[r²SCAN] Sm2Pd2Pb (P4/mbm): cell volume = 233.4 Å³, number of atoms in the cell = 10, volume per atom = 23.34 Å³
[PBE+U] La2YCr3O9 (P63cm): cell volume = 416.4 Å³, number of atoms in the cell = 30, volume per atom = 13.88 Å³
[GGA-PBE] CrMnP (P4/nmm): cell volume (6 atoms) = 70.32 Å³
[GGA-PBE] Mg2CdZn2O5 (R3m): cell volume (hexagonal axes) = 394.5 Å³, number of formula units Z = 3
[rev-vdW-DF2] MoSn2S3Se3 (P3m1): cell volume (9 atoms) = 203.8 Å³
[TM] Ca2CoPt3 (C2/m): cell volume (Z = 2) = 211.6 Å³, volume per atom = 17.64 Å³
[GGA-PBE] MoCrSiGe (P21): cell volume (Z = 2) = 113.1 Å³
[r2SCAN+U+rVV10] Na2CuHgBr6 (P1): cell volume = 279.9 Å³, number of formula units Z = 1
[GGA-PBEsol] RbAg2Cl3 (Immm): cell volume (Z = 2) = 309.5 Å³, volume per atom = 25.79 Å³
[GGA-PBEsol] Ni18Al4GaSi (I4/mmm): cell volume (48 atoms) = 519.2 Å³, volume per atom = 10.82 Å³
[LDA] Ru3Ni (P-6m2): cell volume = 50.07 Å³, number of atoms in the cell = 4
[r²SCAN] Ni3HgN (Pm-3m): cell volume (5 atoms) = 56.70 Å³